| compound | symmetry | functional | conventional cell volume (Z = 2) [Å³] |
|---|---|---|---|
| YTeBr | Pmmn | DFT (LDA) | 193.7 |